When Y₆Se₅ (C2/m) is calculated with r2SCAN, the total magnetic moment is 0.00 μB per formula unit.